DFT results

When the oxygen 1s core state in rhombohedral FLaO (space group No. 166) (reference: IrO2, in space group 136) is calculated with r2SCAN, the binding energy relative to the valence band maximum is 527.28 eV, the shift in binding energy is -2.72 eV, the initial-state core-level shift is -4.21 eV and the core-hole screening contribution to the binding energy shift is 1.49 eV.

When the Ca 2p core level of CaV2O5 (space group Pmmn) (reference: calcium, in space group 225) is calculated with r2SCAN, the binding energy relative to the valence band maximum is 346.31 eV, the shift in binding energy is 0.11 eV, the initial-state core-level shift is -2.39 eV and the core-hole screening contribution to the binding energy shift is 2.50 eV.

When the oxygen 1s core state in thortveitite (O7Sc2Si2) (space group No. 12) (reference: IrO2, in space group 136) is calculated with r2SCAN, the binding energy relative to the valence band maximum is 528.58 eV, the shift in binding energy is -1.42 eV, the initial-state core-level shift is -3.89 eV and the core-hole screening contribution to the binding energy shift is 2.47 eV.

When the Ga 2p core level of zinc-blende GaN (space group F-43m) (reference: gallium, in space group 64) is calculated with r2SCAN, the binding energy relative to the valence band maximum is 1115.63 eV, the shift in binding energy is -0.77 eV, the initial-state core-level shift is -2.25 eV and the core-hole screening contribution to the binding energy shift is 1.48 eV.

When the Sr 3d core level of SrBi2O6 (space group P-31m) (reference: strontium, in space group 225) is calculated with r2SCAN, the binding energy relative to the valence band maximum is 130.77 eV, the shift in binding energy is -3.43 eV, the initial-state core-level shift is -5.32 eV and the core-hole screening contribution to the binding energy shift is 1.90 eV.

When the Bi 4f core level of Bi2O2S (space group Pnnm) (reference: bismuth, in space group 166) is calculated with r2SCAN, the binding energy relative to the valence band maximum is 157.59 eV, the shift in binding energy is 0.59 eV, the initial-state core-level shift is -0.23 eV and the core-hole screening contribution to the binding energy shift is 0.82 eV.

When the scandium 2p3/2 core state in PS4Sc (space group No. 2) is calculated with HSE06, the binding energy relative to the valence band maximum is 399.04 eV.

We ran r2SCAN on the Zn 2p core level of MgZn7Se8 (space group F-43m) (reference: zinc, in space group 194) and found that its binding energy relative to the valence band maximum is 1021.12 eV, its shift in binding energy is -0.68 eV, its initial-state core-level shift is -1.85 eV and its core-hole screening contribution to the binding energy shift is 1.17 eV.

When the indium 3d5/2 core state in Ba4In6O13 (barium indium oxide) (space group No. 45) is calculated with HSE06, the binding energy relative to the valence band maximum is 440.53 eV.

When the tungsten 4f7/2 core state in 3R-S2W (space group No. 160) is calculated with HSE06, the binding energy relative to the valence band maximum is 31.93 eV.